TiNb6Mo3 (P21/m) / r2SCAN meta-GGA / total magnetic moment 0.00 μB/formula unit
Cr1 Fe1 Sn4 (I422) / r2SCAN meta-GGA / total spin moment 0.00 μB per formula unit
Li5 Mg1 Na1 Te4 (C2/c) / optB86b-vdW / magnetic moment per formula unit 0.00 μB
Ca1 N1 Pt1 (P4/mmm) / r2SCAN+rVV10 / net moment m per formula unit 0.00 μ_B
Cu3In (P63/mmc) / r2SCAN+rVV10 / net magnetic moment 0.00 μB per formula unit
C26H22CuN4O10 (P-1) / r2SCAN+rVV10 / total magnetic moment 1.00 μB per formula unit
Mn1 S4 V2 (C2/m) / r2SCAN meta-GGA (remark: the magnetic order is undecided) / magnetic moment per formula unit 0.00 μB
CrNi6Rh2 (C2/m) / r2SCAN meta-GGA / net magnetic moment 2.26 μB per formula unit